Calculated properties

| crystal | symmetry | method | hyperbolic bandwidth [eV] | average interband ε₂ between 800 and 2500 nm |
|---|---|---|---|---|
| Pd8YCa3 | R3m | r2SCAN | 0.00 | 37 |
| La3PdSn3Ge2 | P-62m | r2SCAN | 0.00 | 37 |
| ZrHfSc | I4mm | r2SCAN | 0.00 | 39 |
| CoFeP2 | Pmn2_1 | r2SCAN | 0.02 | 13 |
| Ti2LaSrO6 | I-42m | r2SCAN+U | 0.00 | 0.59 |
| Ag3Ca2Sr | P4/mmm | r2SCAN | 0.00 | 5.4 |
| Pd5CaSb3 | Cmcm | r2SCAN | 0.00 | 41 |
| AlAuY | P-6m2 | r2SCAN | 0.00 | 36 |
| Ga4AgMg3 | Immm | r2SCAN | 0.00 | 56 |
| Al5CrLa | P4/mmm | r2SCAN | 0.14 | 36 |
| RuCo2Mo | P4/mmm | r2SCAN | 0.00 | 64 |
| Zn7Au4La3 | C2/m | r2SCAN | 0.00 | 52 |
| Al3Pt2La | C2/m | r2SCAN | 0.00 | 45 |
| ZnNi7Sb2As2 | I4/mmm | r2SCAN | 0.00 | 54 |
| In2PdMg8 | Immm | r2SCAN | 0.00 | 37 |
| Au8La2Ca | C2/m | r2SCAN | 0.00 | 43 |
| Pt2NiLa4 | C2/m | r2SCAN | 0.00 | 37 |
| ordered LaPt2Ge1.5Si0.5 | P-4m2 | r2SCAN | 0.00 | 31 |
| Zn5AuCu2 | Fmmm | r2SCAN | 0.00 | 23 |
| Sc2Ca | P4/nmm | r2SCAN | 0.00 | 39 |
| Sn6ScCa | P4/mmm | r2SCAN | 0.00 | 75 |
| TaZr3Se8 | R-3m | r2SCAN+rVV10 | 0.24 | 2.4 |
| PdRh5Mg6 | Cmmm | r2SCAN | 0.00 | 18 |
| SnZn2Mg2 | Cmmm | r2SCAN | 0.00 | 30 |